First-principles data

ZrAl₂PbO₆ (P3̄m1, #164) | HSEsol | theoretical minimum direct band gap: 2.416 eV
C₈H₁₂Ag₂N₄O₆S (C2/c, #15) | r2SCAN+rVV10 | EFG tensor eigenvalue V_zz for Ag: -19.3 ×10²¹ V/m² | EFG asymmetry (Ag): 0.72 | EFG tensor eigenvalue V_zz for S: 0.31 ×10²¹ V/m² | EFG asymmetry (S): 0.89 | magnitude of the S quadrupole coupling constant: 0.520 MHz | S NQR frequency ν_NQR (highest line): 0.292 MHz
CoMnTiO4 (Imma) | r2SCAN+U | modulus of rigidity (G): 63 GPa | tensile modulus: 166 GPa
CrNb₅ (Cmmm, #65), (001) plane strained biaxially by -2% | r2SCAN meta-GGA | atomic volume: 16.6 Å³ per atom